Calculated properties

According to GGA-PBEsol, δ′-LiAl3 (space group Pm-3m) has an average linear thermal expansion coefficient at 300 K of 17.79 ppm/K, a heat-capacity-weighted average of the mode Grüneisen parameters at 300 K of 1.547, a Cp(300 K) of 91.84 J/(mol K) and a S(298.15 K) of 97.44 J/(mol K).

According to GGA-PBEsol, MgCdS2 (space group P3m1) has a lowest ω_opt(Γ) (< 0 if imaginary) of 59.42 cm⁻¹, an average linear thermal expansion coefficient at 300 K of 3.575 ppm/K, a linear thermal expansion coefficient perpendicular to the c axis at 300 K of 4.468 ppm/K, a linear thermal expansion coefficient parallel to the c axis at 300 K of 1.787 ppm/K, a heat-capacity-weighted average of the mode Grüneisen parameters at 300 K of 0.404 and a Cp(300 K) of 90.40 J/(mol K).

At the PBEsol, harmonic level, cubic calcium thorium technetium hydride (CaThTcH₆) (space group F4̄3m, cubic) shows a top-to-bottom frequency ratio of the lowest-lying gap in the PBEsol phonon spectrum (1 when there is no gap) of 1.13, a zero-point vibrational energy calculated with PBEsol of 128.6 meV per atom and a harmonic lattice entropy at 298 K from PBEsol phonons of 137.7 J/(mol K).

According to r2SCAN+rVV10, quasi-harmonic to first order, at constant pressure, Cs4BeP2 (space group R-3m) has a Cp(300 K) from r2SCAN of 166.6 J/(mol K).

At the a learned potential, harmonic, at constant volume, on a structure that the potential relaxed and DFT didn't level, cubic Al₃Li₃B₄O₁₂ (space group I4̄3d, cubic) (element: Li) shows a harmonic phonon heat capacity at 298 K calculated with a machine-learned potential of 326 J/(mol K).

At the PBEsol, harmonic level, Zr3Nb2Si3C (space group P63/mcm) shows a top-to-bottom frequency ratio of the lowest-lying gap in the PBEsol phonon spectrum (1 when there is no gap) of 1.21, a zero-point vibrational energy calculated with PBEsol of 50.6 meV per atom and a harmonic lattice entropy at 298 K from PBEsol phonons of 203.4 J/(mol K).

At the self-consistent phonons (a learned potential corrected by r2SCAN+rVV10, on DFT's structure as the potential relaxed it when warm) level, K2Na2BaSb2 (space group R-3m) (temperature: 300) shows a SCPH phonon entropy Sph(300 K) from an ML potential with an r²SCAN correction of 319.2 J/(mol K) and a lowest temperature of dynamical stability from SCPH with an r2SCAN-corrected MLIP of 0.0 K.

At the PET-OMAD-S (machine-learned potential) level, tetragonal HfZr₂CN₂ (space group I4/mmm, tetragonal) shows a lowest ω_opt(Γ) (< 0 if imaginary) of 150.0 cm⁻¹, an average linear thermal expansion coefficient at 300 K of 5.876 ppm/K, a heat-capacity-weighted average of the mode Grüneisen parameters at 300 K of 1.553, a Cp(300 K) of 117.12 J/(mol K) and a S(298.15 K) of 117.72 J/(mol K).